DFT results

Na2MgSi5O12 in P2/c, P_Si defect, Wyckoff position 4g (0.2, 0.34, 0.46), chemical potential limit giving the lowest defect formation energy
functional: r2SCAN with HSE06 band edges
defect formation energy at the valence band maximum (q = +1): -2.72 eV
defect formation energy at the valence band maximum (q = 0): 3.43 eV
defect formation energy at the valence band maximum (q = -1): 8.56 eV

ScI3 in R-3, F_I defect, under the most favorable growth conditions for the defect
functional: r2SCAN+rVV10 with HSE06 band edges
defect formation energy at the valence band maximum (q = 0): 0.51 eV